DFT results

BaIn2Bi (P4/mmm); r²SCAN+rVV10; volume: 31.8 Å³/atom
Zn3LiKO4 (#8), +1% biaxial strain in the (001) plane; DFT (r2SCAN); volume: 12.4 Å³/atom